First-principles data

r2SCAN+rVV10 predicts that BaAuTeF (P4/nmm) has an E_form of -2.09 eV per atom. HSE06 hybrid DFT gives Sb2S3 (Pnn2) a calculated band gap of 2.06 eV. Experimentally, Sb2S3 (Pnma) has a band gap of 1.7 eV (0 K). DFT (PBEsol) gives RuPtAgAl (F-43m) a room-temperature resistivity of 24.0 μΩ cm. vdW-DF3-opt2 predicts that Hg2AuNbF6 (P-31m) has a volume per atom of 15.8 Å³ per atom.